DFT-HSE06 run on SrAgPO4 (space group Cmcm) finished: volume of the conventional unit cell (Z = 4) = 398.7 Å³
r2SCAN+rVV10 run on In2USnSe4 (space group P2/m) finished: volume of the conventional unit cell = 231.2 Å³, number of formula units Z = 1
DFT-r2SCAN run on CaCd2As2 (space group P-3m1) finished: volume of the conventional unit cell (Z = 1) = 121.1 Å³
r2SCAN+rVV10 run on Ca4(CN2)N2 (space group Pnma) finished: volume of the conventional unit cell = 548.6 Å³, number of formula units Z = 4
DFT-PBEsol run on TiVO4 (space group P-42_1m) finished: volume of the conventional unit cell (Z = 2) = 120.1 Å³
PET-OMat-S (machine-learned potential) run on Li8Cu (space group C2/m) finished: volume of the conventional unit cell = 322.6 Å³, number of formula units Z = 2, volume per atom = 17.92 Å³
HSE06+D3 run on Bi2S2Te (space group C2/m) finished: volume of the conventional unit cell = 292.0 Å³, number of formula units Z = 2
DFT-PBEsol run on AgW3 (space group Fm-3m) finished: volume of the conventional unit cell (16 atoms) = 255.0 Å³
DFT-r2SCAN run on LaMg2ZnP3 (space group P6_3/mmc) finished: volume of the conventional unit cell = 317.4 Å³, number of atoms in the cell = 14, volume per atom = 22.67 Å³
rev-vdW-DF2 run on Mo2ZrS4Te2 (space group P-3m1) finished: volume of the conventional unit cell = 191.6 Å³, number of atoms in the cell = 9
DFT-r2SCAN run on Na2BeS2 (space group Ibam) finished: volume of the conventional unit cell = 366.4 Å³, number of formula units Z = 4
DFT-r2SCAN run on VMnFe3Al3 (space group P4/nmm) finished: volume of the conventional unit cell = 189.4 Å³, number of formula units Z = 2